{"formula": "Nb2Fe3Al", "sg": "P63/mmc", "xc": "r2SCAN meta-GGA", "electric field gradient (EFG) Vzz at aluminum nuclei [×10²¹ V/m²]": -1.46, "Al quadrupolar asymmetry parameter ηQ": 0.00, "modulus of the aluminum nuclear quadrupole coupling e²Qq/h [MHz]": 5.17, "highest nuclear quadrupole resonance frequency of aluminum [MHz]": 1.55}
{"formula": "La2InSn9", "sg": "P4/mmm", "case": "119Sn Mössbauer spectrum", "xc": "r2SCAN meta-GGA", "site-averaged isomer shift δIS (CaSnO3 or SnO2 reference) [mm/s]": 2.62}
{"formula": "Cr2MnZnO6", "sg": "R3", "case": "at a temperature of 300 K", "xc": "r2SCAN+U", "a-axis lattice thermal conductivity of a single 100 nm grain [W m⁻¹ K⁻¹]": 7.2, "intragrain lattice thermal conductivity along b for a grain size of 100 nm [W m⁻¹ K⁻¹]": 7.2, "c-axis lattice thermal conductivity of a single 100 nm grain [W m⁻¹ K⁻¹]": 6.4}
{"formula": "In(TeO3)F", "sg": "P21/c", "case": "holes", "xc": "HSE06 with spin–orbit coupling", "S (900 K, doping 1e+18 cm⁻³) [μV/K]": 801, "S (900 K, doping 1e+19 cm⁻³) [μV/K]": 602, "S (900 K, doping 1e+20 cm⁻³) [μV/K]": 404, "S (900 K, doping 1e+21 cm⁻³) [μV/K]": 212}
{"formula": "PtAg2Br6", "sg": "R-3", "xc": "r2SCAN+rVV10", "in-plane (ab) electron effective mass [m0]": 1.9, "effective electron mass in the c direction [m0]": 1.3}
{"formula": "tetragonal triiron boride", "sg": "I-4", "xc": "phonons alone in PBEsol, with the spins held in order, at 300 K", "remark": "relaxed again into space group I-42m", "electron MFP for e-ph scattering ℓe-ph(300 K) [nm]": 3.0, "phonon-limited electrical resistivity at 300 K [μΩ·cm]": 80.33}
{"formula": "CuRh3La2", "sg": "R-3m", "xc": "r2SCAN meta-GGA", "compression modulus [GPa]": 129}
{"formula": "Nb8AuSe20", "sg": "C2/m", "xc": "r2SCAN+rVV10", "electronic DOS at the Fermi energy [per eV per atom]": 0.32}
{"formula": "samarium calcium oxoborate", "sg": "Cm", "xc": "r2SCAN meta-GGA", "remark": "4f levels left out", "band gap pressure coefficient [meV/GPa]": 55.0, "computed hydrostatic deformation potential of the gap (dE_g/dlnV) [eV]": -5.89, "computed V(∂Eg^dir/∂V) [eV]": -5.89, "incompressibility K [GPa]": 107}
{"formula": "Sr2Rh12Si7", "sg": "P-6", "case": "compare: mixture", "xc": "RPBE", "volume V from the Hammer–Hansen–Nørskov functional (RPBE) [Å³/atom]": 15.66, "energy of formation E_f at the RPBE level [eV per atom]": -0.800}
{"formula": "Ba4N2ICl", "sg": "R-3m", "xc": "r2SCAN+rVV10", "mean atomic volume [Å³/atom]": 29.2}
{"formula": "InMn", "sg": "P4/mmm", "xc": "r2SCAN meta-GGA", "remark": "doubtful", "compression modulus [GPa]": 49}
{"formula": "lead fluoride iodide", "sg": "P4/nmm", "case": "p-type carriers", "xc": "r2SCAN with spin–orbit coupling", "(PF/τ)_max (300 K, abs(S) ≥ 100 μV/K) [×10¹⁰ W/(m K² s)]": 10}
{"formula": "Ge4Te3Se", "sg": "R3m", "case": "holes", "xc": "HSE06 with spin–orbit coupling", "S (600 K, doping 1e+18 cm⁻³) [μV/K]": 349, "S (600 K, doping 1e+19 cm⁻³) [μV/K]": 394, "S (600 K, doping 1e+20 cm⁻³) [μV/K]": 210, "S (600 K, doping 1e+21 cm⁻³) [μV/K]": 61}
{"formula": "MnNdGeH", "sg": "P4/nmm", "xc": "r2SCAN meta-GGA", "electronic DOS at the Fermi energy [per eV per atom]": 0.028}
{"formula": "tremolite Ca2Mg5Si8O24H2", "xc": "r2SCAN with spin–orbit coupling", "Eg (r2SCAN+SOC) [eV]": 5.79}
{"formula": "InP5", "sg": "Pmc21", "xc": "r2SCAN+rVV10", "me* along b [m0]": 0.29, "effective electron mass in the c direction [m0]": 0.69, "electron effective mass along [100] [m0]": 0.76}
{"formula": "AgVSe2", "sg": "Pbcm", "xc": "r2SCAN meta-GGA", "electric field gradient (EFG) Vzz at selenium nuclei [×10²¹ V/m²]": 7.80, "Se quadrupolar asymmetry parameter ηQ": 0.28}
{"formula": "SnMg2S", "sg": "R-3m", "xc": "r2SCAN meta-GGA", "lightness (L*)": 77, "a* coordinate in CIELAB color space": 0.00, "CIELAB yellow-blue coordinate b*": 6, "chroma C*": 6}
{"formula": "Zn2CdAg", "sg": "Cmcm", "case": "start: r²SCAN", "xc": "G₀W₀@r2SCAN", "G0W0 quasiparticle lifetime of electrons 2 eV above the Fermi level [fs]": 21.1, "single-shot GW inelastic MFP of excited electrons at 2 eV [nm]": 26.9, "G0W0 hole lifetime at 2 eV [fs]": 14.0, "hole IMFP at 2 eV (G0W0) [nm]": 17.1, "single-shot GW inelastic MFP of excited electrons at 5 eV [nm]": 4.4}
{"formula": "InCo3B", "sg": "Pm-3m", "xc": "r2SCAN meta-GGA", "electric field gradient (EFG) Vzz at cobalt nuclei [×10²¹ V/m²]": -6.73, "Co quadrupolar asymmetry parameter ηQ": 0.27, "modulus of the cobalt nuclear quadrupole coupling e²Qq/h [MHz]": 68.4, "highest nuclear quadrupole resonance frequency of cobalt [MHz]": 14.5, "electric field gradient (EFG) Vzz at indium nuclei [×10²¹ V/m²]": 1.27, "In quadrupolar asymmetry parameter ηQ": 0.00}
{"formula": "barium metavanadate", "sg": "C222", "xc": "a fit to the RPA's screening (on r2SCAN's bands)", "screening wavenumber [Å⁻¹]": 1.32}
{"formula": "Bi3La8Te4Se", "sg": "R-3m", "case": "V_La⁰ (next to 3 Bi and 3 Te), vs. pure elements, 32 atoms/cell", "xc": "r2SCAN+D3(BJ)", "formation enthalpy [eV]": 2.56}
{"formula": "PdMo2V3", "sg": "P4/mmm", "xc": "r2SCAN meta-GGA", "ρλ product along the least favorable axis [×10⁻¹⁶ Ω m²]": 32.7}